First-principles data

crystal	symmetry	method	real part of the dielectric function at 633 nm	ε″(633 nm)
Ru<sub>10</sub>Er<sub>10</sub>C<sub>19</sub>	Cm	r2SCAN meta-GGA	12	13
GaAu<sub>3</sub>Cu<sub>3</sub>	P6<sub>3</sub>/m	r2SCAN meta-GGA	-15	8.0